Within DFT-r2SCAN, Ga2HfTe4 in #166 is found to have a total spin moment of 0.00 μB/formula unit. K2MgGeSe4 in #121 was studied in r²SCAN+rVV10, where its magnetic moment equals 0.00 μB per formula unit.